Simulation summary

AgAu2Pd9 (#123) by DFT (r2SCAN) -> electronic DOS in a window of about ±0.4 eV centered on the Fermi energy 1.145 states/eV per atom
HgCu2SiTeS3 (#8), promethium-for-mercury substitution, under the most favorable growth conditions for the defect by r2SCAN with HSE06 band edges -> E_f(q = +1, EF = E_VBM) -0.14 eV, E_f(q = -1, EF = E_VBM) 2.04 eV
Sn2Sb2Se5 (Pnma) by r2SCAN with the gap of HSE06, with independent particles -> max. principal RI (λ = 1550 nm) 4.51
PtZnSr3O6 (#167), platinum antisite on the zinc site by r2SCAN with HSE06 band edges -> trap level Et − Ev (+/2+) 0.54 eV, trap depth Ec − Et (+/2+) 3.86 eV, trap level Et − Ev (0/+) 0.85 eV, trap depth Ec − Et (0/+) 3.54 eV, trap level Et − Ev (-/0) 3.31 eV, trap depth Ec − Et (-/0) 1.08 eV
PdFe2TlCl8 (#12) by r2SCAN+U+rVV10 -> largest magnetic moment from the spin density integrated over an atomic sphere 3.82 μB
MoPO4 (#2) by r2SCANh -> theoretical band gap 3.24 eV
TiHfC2 (#166) by DFT (r2SCAN) -> K0 250 GPa
Ti5MnIr6 (P2/m) by DFT (r2SCAN) -> principal EFG component Vzz at the Mn site -0.84 ×10²¹ V/m², absolute value of the nuclear quadrupole coupling constant of manganese 6.74 MHz, max. NQR freq. (Mn) 2.02 MHz
RbEuPSe4 (P21/m) by r2SCAN+rVV10 shifted to the HSE06 gap -> n∞ 2.35, ε∞ 5.52, index of refraction at 589 nm 2.14, Δn (long-wavelength limit) 0.210, birefringence Δn at 589 nm 0.189, threshold energy for direct absorption of 1 per micrometer 1.62 eV
CeSc3In4B8O24 (#148) by hybrid DFT (HSE06) (remark: the magnetic order is undecided) -> largest atomic magnetic moment 0.94 μB, saturation magnetisation μ_0M_s 0.03 T, energy advantage of parallel spin alignment over the best alternative arrangement 0.0 meV per magnetic atom
double perovskite BiNaCs2Br6 by r2SCAN+rVV10 -> valence-band separation Ev1 − Ev2 0.21 eV
HfSn2GeN4 (#8) by r2SCAN+D3(BJ)-ATM -> lowest optical-branch frequency at the BZ center (negative for an imaginary mode) 86.66 cm^-1, mean electronic dielectric constant ε∞ 8.704, long-wavelength index of refraction (isotropic average) 2.950
Ni12U2P7 (#174) by DFT (r2SCAN) -> theoretical band gap 0.00 eV
Y2Co4Si3P (P4mm), spins ferromagnetic by hybrid DFT (HSE06) -> electronic DOS in a window of about ±0.2 eV centered on the Fermi energy 0.239 states/eV per atom, near-EF spin polarization 21.46 %, highest spin magnetic moment among all atomic sites 0.865 μB
GeO (Imm2), at 2 GPa by optPBE-vdW (remark: without LO-TO splitting) -> highest phonon wavenumber at q = 0 (without LO–TO splitting) 559 cm^-1
B20 NiSi (#198) by phonons alone in r2SCAN, at 300 K -> r2SCAN electron mean free path at 300 K, including any spin-orbit correction 6.8 nm, ρph(300 K) from r2SCAN with any SOC correction 35.52 μΩ·cm